| formula | symmetry | system | theory | result |
|---|---|---|---|---|
| Y2MgNi9 | No. 160 | - | DFT (r2SCAN) | magnetization 0.18 T; spin polarization at E_F -46 % |
| Cs2Gd2SeS3 | No. 156 | - | r2SCAN+rVV10 | splitting between the top valence band and the next same-spin band 0.00 eV |
| RbKPb2Sb2 | No. 99 | - | vdW-DF-cx | density of electronic states g(E) within roughly 0.2 eV on either side of the Fermi level 0.346 states/eV per atom |
| magnesium telluride | No. 160 | - | r2SCAN+rVV10 | energy separation between the two highest valence bands 0.00 eV |
| Ag2HgGeTe2S2 | No. 5 | F atom occupying a Te lattice site | r2SCAN+rVV10 with HSE06 band edges | (1+/0) CTL above the VBM 0.85 eV; (1+/0) CTL below the CBM 0.01 eV |
| WMn2B2 | No. 38 | - | DFT (r2SCAN) | magnetic moment per atom 0.00 μ_B/atom |
| ScHfSb2 | No. 166 | Sb-121 Moessbauer spectrometry | DFT (r2SCAN) | isomer shift at Sb nuclei (InSb standard) 1.66 mm/s; Sb quadrupole coupling constant 0.22 mm/s; zz component of the Sb electric-field-gradient tensor in its principal axis system -0.50 ×10²¹ V/m²; EFG asymmetry parameter η at the Sb site 0.00 |
| V2WAl | No. 123 | - | DFT (r2SCAN) | N(E_F) 0.56 per eV per atom |
| InNbS2 | No. 187 | - | DFT (r2SCAN) | dimensionless electron–phonon coupling (EPC) strength λ 0.70; Σλ_ν/λ for the three lowest phonon branches (ν = 1–3) 57 %; superconducting critical temperature T_c 2.4 K; superconducting Tc from anisotropic theory 3.0 K; McMillan T_c 3.1 K; T_c^AD 3.2 K |
| K2TiOS2 | No. 15 | - | DFT (r2SCAN) | S 3p orbital occupancy per atom 5.0; sulfur 3p band centre (filled states only, valence band top at zero) -1.74 eV |
| Hf2CTe | No. 166 | - | DFT (r2SCAN) | bulk resistivity at room temperature 37.1 micro-ohm cm |
| C8H10N2O4 | No. 2 | - | r2SCAN+rVV10 shifted to the HSE06 gap | refractive index at 589 nm for light polarized at 29° to a 1.51; refractive index n for 589 nm light polarised at 35° to the c axis 1.83; refractive index at 589 nm in a direction 20° from the b axis 1.87 |